Computed values

We ran HSE06 on LiV₄S₈ in C2/m and found that its calculated band gap E_g is 0.38 eV.
We ran r²SCAN on Mn₃Pt₄Al in I4/mmm and found that its maximum spin moment within an atomic sphere is 4.09 μ_B.
We ran r2SCAN + SOC on hole carriers in MgCdZn₂Te₄ in I4̄2m and found that its thermoelectric power (TEP) at 900 K with doping of 1e+18 per cubic centimetre is 642 μV K⁻¹, its thermoelectric power (TEP) at 900 K with doping of 1e+19 per cubic centimetre is 444 μV K⁻¹, its thermoelectric power (TEP) at 900 K with doping of 1e+20 per cubic centimetre is 253 μV K⁻¹ and its thermoelectric power (TEP) at 900 K with doping of 1e+21 per cubic centimetre is 102 μV K⁻¹.
We ran r2SCAN with HSE06 band edges on an oxygen-site vacancy (VO) in magnesium selenate in Cmcm (Wyckoff position 8f (0, 0.24, 0.04), chemical potentials set by the host's decomposition products) (remark: further charges may be stable) and found that its defect formation enthalpy with the Fermi energy at midgap is 0.47 eV.